Simulation summary

r2SCAN+rVV10 predicts that C12H8Cl2N4Ni (Fdd2, orthorhombic) has a number of electrons in occupied 3d states per Ni atom of 8.3, a Ni 3d-band center vs. VBM (occupied states) of -1.69 eV, a number of electrons in occupied 2p states per C atom of 2.6, a C 2p-band center vs. VBM (occupied states) of -5.56 eV, a number of electrons in occupied 2p states per N atom of 3.4 and a N 2p-band center vs. VBM (occupied states) of -4.17 eV.
r2SCAN meta-GGA predicts that Ba3Ga2Si3 (Cmcm, orthorhombic) has a number of electrons in occupied 3p states per Si atom of 3.4 and a mean energy of the filled silicon 3p states measured from the Fermi level of -2.26 eV.
r2SCAN meta-GGA gives IrZnGe (P4/nmm, tetragonal) a number of electrons in occupied 4p states per Ge atom of 3.1 and a mean energy of the filled germanium 4p states measured from the Fermi level of -4.21 eV.
r2SCAN meta-GGA predicts that Ir2ZnIn2 (C2/c, monoclinic) has a number of electrons in occupied 5d states per Ir atom of 8.2, a mean energy of the filled iridium 5d states measured from the Fermi level of -2.47 eV, a number of electrons in occupied 3d states per Zn atom of 9.9, a mean energy of the filled zinc 3d states measured from the Fermi level of -7.23 eV, a number of electrons in occupied 5s states per In atom of 1.2 and a mean energy of the filled indium 5s states measured from the Fermi level of -5.99 eV.
r2SCAN meta-GGA gives Sr2Mg3In4 (Cmce) a number of electrons in occupied 5s states per In atom of 1.5, a mean energy of the filled indium 5s states measured from the Fermi level of -5.37 eV, a number of electrons in occupied 5p states per In atom of 2.9 and a mean energy of the filled indium 5p states measured from the Fermi level of -2.07 eV.
r2SCAN meta-GGA predicts that Hf2Se3 (Cc, monoclinic) has a number of electrons in occupied 5d states per Hf atom of 3.0, a number of electrons in occupied 4p states per Se atom of 4.5 and a mean energy of the filled selenium 4p states measured from the Fermi level of -4.43 eV.
r2SCAN meta-GGA predicts that TbPt2Sn (P63/mmc, hexagonal) has a number of electrons in occupied 5p states per Sn atom of 2.8 and a mean energy of the filled tin 5p states measured from the Fermi level of -3.64 eV.
r2SCAN meta-GGA gives Sr3PuN4 (Fmm2) a number of electrons in occupied 6d states per Pu atom of 2.1, a Pu 6d-band center vs. VBM (occupied states) of -2.98 eV, a number of electrons in occupied 5f states per Pu atom of 5.0, a Pu 5f-band center vs. VBM (occupied states) of -1.87 eV, a number of electrons in occupied 2p states per N atom of 4.2 and a N 2p-band center vs. VBM (occupied states) of -2.30 eV.
r2SCAN meta-GGA gives ZrRh5Al4 (P4/mmm, tetragonal) a number of electrons in occupied 4d states per Zr atom of 2.9, a mean energy of the filled zirconium 4d states measured from the Fermi level of -2.43 eV, a number of electrons in occupied 4d states per Rh atom of 8.5, a mean energy of the filled rhodium 4d states measured from the Fermi level of -3.15 eV, a number of electrons in occupied 3p states per Al atom of 2.1 and a mean energy of the filled aluminum 3p states measured from the Fermi level of -4.43 eV.
r2SCAN meta-GGA gives BaMg6Si2 (P4/mmm, tetragonal) a number of electrons in occupied 5p states per Ba atom of 6.0, a mean energy of the filled barium 5p states measured from the Fermi level of -13.64 eV, a number of electrons in occupied 3p states per Si atom of 4.0 and a mean energy of the filled silicon 3p states measured from the Fermi level of -2.41 eV.
r2SCAN+rVV10 predicts that Sb2OSe2 (C2/m, monoclinic) has a number of electrons in occupied 4p states per Se atom of 4.5 and a Se 4p-band center vs. VBM (occupied states) of -2.16 eV.
r2SCAN meta-GGA predicts that CuFeCr4Se4S4 (F-43m, cubic) has a number of electrons in occupied 3d states per Cu atom of 9.7, a Cu 3d-band center vs. VBM (occupied states) of -1.73 eV, a number of electrons in occupied 3d states per Fe atom of 6.2, a Fe 3d-band center vs. VBM (occupied states) of -4.19 eV, a number of electrons in occupied 3d states per Cr atom of 4.7 and a Cr 3d-band center vs. VBM (occupied states) of -2.46 eV.
r2SCAN meta-GGA predicts that Zr4InGeN2 (P-6m2) has a number of electrons in occupied 4d states per Zr atom of 2.8, a mean energy of the filled zirconium 4d states measured from the Fermi level of -3.01 eV, a number of electrons in occupied 5s states per In atom of 1.1, a mean energy of the filled indium 5s states measured from the Fermi level of -5.72 eV, a number of electrons in occupied 5p states per In atom of 2.2 and a mean energy of the filled indium 5p states measured from the Fermi level of -2.79 eV.
r2SCAN+rVV10 gives Ba2MgPd3Sb4 (P-4m2, tetragonal) a number of electrons in occupied 5p states per Sb atom of 4.0 and a mean energy of the filled antimony 5p states measured from the Fermi level of -2.89 eV.
r2SCAN+rVV10 predicts that CsTiSe2S (P-1) has a number of electrons in occupied 5p states per Cs atom of 6.0, a Cs 5p-band center vs. VBM (occupied states) of -7.89 eV, a number of electrons in occupied 3d states per Ti atom of 2.7, a Ti 3d-band center vs. VBM (occupied states) of -2.26 eV, a number of electrons in occupied 4p states per Se atom of 4.6 and a Se 4p-band center vs. VBM (occupied states) of -1.91 eV.
r2SCAN meta-GGA predicts that CaLaCuSn (F-43m, cubic) has a number of electrons in occupied 5d states per La atom of 2.4, a mean energy of the filled lanthanum 5d states measured from the Fermi level of -2.31 eV, a number of electrons in occupied 4f states per La atom of 0.2, a mean energy of the filled lanthanum 4f states measured from the Fermi level of -1.40 eV, a number of electrons in occupied 3d states per Cu atom of 9.8 and a mean energy of the filled copper 3d states measured from the Fermi level of -2.76 eV.
r2SCAN meta-GGA gives ordered MoAs1.5P0.5 (Cm, monoclinic) a number of electrons in occupied 4d states per Mo atom of 5.4, a mean energy of the filled molybdenum 4d states measured from the Fermi level of -3.18 eV, a number of electrons in occupied 4s states per As atom of 1.6, a mean energy of the filled arsenic 4s states measured from the Fermi level of -11.75 eV, a number of electrons in occupied 4p states per As atom of 3.3 and a mean energy of the filled arsenic 4p states measured from the Fermi level of -4.33 eV.
r2SCAN meta-GGA gives Sr2PdAgAl4 (Amm2, orthorhombic) a number of electrons in occupied 4d states per Pd atom of 9.4, a mean energy of the filled palladium 4d states measured from the Fermi level of -3.90 eV, a number of electrons in occupied 4d states per Ag atom of 9.7, a mean energy of the filled silver 4d states measured from the Fermi level of -5.98 eV, a number of electrons in occupied 3p states per Al atom of 2.5 and a mean energy of the filled aluminum 3p states measured from the Fermi level of -2.55 eV.
r2SCAN+rVV10 gives C10H4Cl2N4S4 (P21/c, monoclinic) a number of electrons in occupied 2p states per C atom of 2.5, a C 2p-band center vs. VBM (occupied states) of -5.76 eV, a number of electrons in occupied 1s states per H atom of 0.7, a H 1s-band center vs. VBM (occupied states) of -6.43 eV, a number of electrons in occupied 2p states per N atom of 3.3 and a N 2p-band center vs. VBM (occupied states) of -4.59 eV.
r2SCAN meta-GGA predicts that FeRh4Zn2Si (P4/mmm, tetragonal) has a number of electrons in occupied 3d states per Fe atom of 6.4, a mean energy of the filled iron 3d states measured from the Fermi level of -3.92 eV, a number of electrons in occupied 4d states per Rh atom of 8.6, a mean energy of the filled rhodium 4d states measured from the Fermi level of -2.91 eV, a number of electrons in occupied 3d states per Zn atom of 10 and a mean energy of the filled zinc 3d states measured from the Fermi level of -7.38 eV.
r2SCAN meta-GGA gives La3CoSi3 (P-1) a number of electrons in occupied 5d states per La atom of 2.3, a mean energy of the filled lanthanum 5d states measured from the Fermi level of -2.08 eV, a number of electrons in occupied 4f states per La atom of 0.2, a mean energy of the filled lanthanum 4f states measured from the Fermi level of -1.59 eV, a number of electrons in occupied 3d states per Co atom of 7.9 and a mean energy of the filled cobalt 3d states measured from the Fermi level of -1.94 eV.
r2SCAN+rVV10 predicts that C14H18F4I2N2S2 (P-1, triclinic) has a number of electrons in occupied 3p states per S atom of 4.1, a S 3p-band center vs. VBM (occupied states) of -2.25 eV, a number of electrons in occupied 5p states per I atom of 4.8, an I 5p-band center vs. VBM (occupied states) of -2.13 eV, a number of electrons in occupied 2p states per F atom of 5.2 and a F 2p-band center vs. VBM (occupied states) of -6.79 eV.
r2SCAN meta-GGA predicts that Sc3Ag2Zn4 (C2/m) has a number of electrons in occupied 3d states per Sc atom of 2.1, a mean energy of the filled scandium 3d states measured from the Fermi level of -1.70 eV, a number of electrons in occupied 4d states per Ag atom of 9.8, a mean energy of the filled silver 4d states measured from the Fermi level of -5.31 eV, a number of electrons in occupied 3d states per Zn atom of 10 and a mean energy of the filled zinc 3d states measured from the Fermi level of -7.34 eV.
r2SCAN+rVV10 predicts that C3H12F3N (Pnma, orthorhombic) has a number of electrons in occupied 2p states per C atom of 3.2, a C 2p-band center vs. VBM (occupied states) of -2.45 eV, a number of electrons in occupied 1s states per H atom of 0.7, a H 1s-band center vs. VBM (occupied states) of -3.94 eV, a number of electrons in occupied 2p states per N atom of 3.8 and a N 2p-band center vs. VBM (occupied states) of -5.58 eV.